Compound; Space group; Case; Functional; Remark; Result; measured
tetragonal AgAlSe2(101) grown on orthorhombic PbZrO3(001); -; -; r²SCAN+rVV10 with HSE06 band edges; -; "band offset VBM(AgAlSe2) − VBM(PbZrO3) 1.54 eV; band offset CBM(AgAlSe2) − CBM(PbZrO3) 0.32 eV"; -
orthorhombic La3O4Br; No. 63; -; r²SCAN + spin-orbit coupling; -; "valence-band spin-splitting energy 0.00 meV; valence-band spin-splitting constant 0.00 eV Å; spin-orbit-induced spin splitting in the conduction band 0.00 meV; conduction band spin splitting parameter α_c 0.00 eV Å"; -
rhombohedral W-Mo compound W7Mo; No. 166; -; revTPSS; -; "ρ 18.37 g/cc; N(E_F) 0.41 per eV per atom"; -
monoclinic BaCoS2O8; No. 12; neutral Co interstitial (Co_i), 36-atom cell; r²SCANh; -; "calculated energy gap between occupied and unoccupied states 0.310 eV; total magnetic moment per cell 10 μB; largest local spin magnetic moment μ_spin 2.452 μB"; -
orthorhombic AgCuS(010)/cubic C(100); -; -; r²SCAN+rVV10; -; "shortest distance across the interface 1.80 Å; interface dipole 0.02 eV"; -
tetragonal tantalum germanide Ta2Ge; No. 139; -; r²SCAN; -; net magnetization 0.00 μB per atom; -
Fm-3m MgS(100) on Fd-3m Si(100); -; -; r²SCAN+rVV10 with HSE06 band edges; -; "band offset VBM(MgS) − VBM(Si) -2.30 eV; band offset CBM(MgS) − CBM(Si) 0.422 eV"; -
Ba3NiSb2O9; P-3m1; -; r²SCAN+U; -; "in-plane (ab) electron effective mass 0.23 m_0; electron effective mass along the c axis 0.27 m_0"; -
trigonal Ag-Zn compound AgZn2; No. 164; -; GGA-PBEsol; -; calculated energy gap 0.00 eV; -
Mg2RhPt; Fm-3m; (100) surface, ending in half a plane of RhPt over 2 Mg; r²SCAN; -; isotropic surface stress f (tensile positive) 0.5 N/m; -
monoclinic C9H4CoN2O4; No. 14; -; r²SCAN+rVV10; -; "energy above the convex hull 174 meV/atom; cohesive energy E_c 5.65 eV atom⁻¹; ρ 2.27 g/cc"; -
rhombohedral TiNb3CN3(11-20) surface; No. 160; 7.7 Å film; HSE; -; WF 3.45 eV; -
orthorhombic Ge3SnS2Se2; No. 25; -; GGA-PBEsol; doubtful: it relaxed to a cell whose proportions differ from the given one's by over 8%; formation energy -0.30 eV atom⁻¹; -
tetragonal Nb-Cr compound Nb8Cr; No. 139; -; PET-OMat-S (machine-learned potential); -; formation energy 0.04 eV atom⁻¹; -
orthorhombic Mg-Pt compound Mg3Pt2; No. 71; -; r²SCAN; -; "wavelength at the reflectance minimum 520 nm; reflectivity at the dip 43 %"; -
Fm-3m MgO(100) on F-43m GaN(100); -; -; r²SCAN+rVV10 with HSE06 band edges; -; "band offset VBM(MgO) − VBM(GaN) -1.91 eV; band offset CBM(MgO) − CBM(GaN) 1.78 eV"; the interface of GaN with MgO: valence band offset = 1.1 eV (GaN's edge is the higher, plasma-enhanced MBE film, XPS), conduction band offset = 3.2 eV (MgO's edge is the higher, MBE film, XPS)
triclinic C20H12Cl4N2O2; No. 2; -; r²SCAN+rVV10; -; "single-crystal elastic constant C44 10.0 GPa; single-crystal elastic constant C55 14.0 GPa; single-crystal elastic constant C66 5.5 GPa; single-crystal elastic constant C14 -0.5 GPa; single-crystal elastic constant C15 -1.9 GPa; single-crystal elastic constant C16 0.1 GPa"; -
Sr(111) on Ti-ended Ti2SnC(0001) (211 MAX structure); -; -; r²SCAN+rVV10; -; interface distance d_int 3.05 Å; -
half-Heusler ZrCoSb; No. 216; -; HSE; -; calculated energy gap 1.57 eV; -
monoclinic CsYP2Se5S2; No. 5; -; r²SCAN+rVV10; -; "V_zz at the Cs nucleus -4.23 ×10²¹ V/m²; electric field gradient asymmetry η at the cesium nucleus 0.56; absolute value of eQV_zz/h at the cesium nucleus 0.351 MHz; highest NQR transition frequency for Cs 0.073 MHz; V_zz at the Y nucleus 2.14 ×10²¹ V/m²; electric field gradient asymmetry η at the yttrium nucleus 0.03"; -
monoclinic rhodium telluride RhTe2; No. 12; -; r²SCAN; -; "real part of the dielectric function at 633 nm 12; ε″(633 nm) 25"; -
rhombohedral sodium silver chloride Na3Ag2Cl6; No. 166; -; r²SCAN+rVV10; -; "volume magnetization μ_0M 0.048 T; Fermi-level spin polarization -93 %"; -
tetragonal strontium rhodium oxide Sr2RhO4(001) surface; No. 139; O-terminated, with Sr beneath; r²SCAN; -; vertical relaxation of surface oxygen (negative towards the centre of the slab) 0.00 Å; -
half-Heusler LiGaSi; -; at 600 K; r²SCAN; -; "κ_ph 4.8 W/(m K); lattice thermal conductivity without isotope scattering 4.9 W/(m K); κ_lat (grain size 100 nm) 3.4 W/(m K); lattice component of thermal diffusivity 2.0 mm²/s; volumetric heat capacity at constant volume 2.42 MJ/(m³ K); heat-capacity-weighted anharmonic phonon linewidth as a percentage of frequency 3.5"; -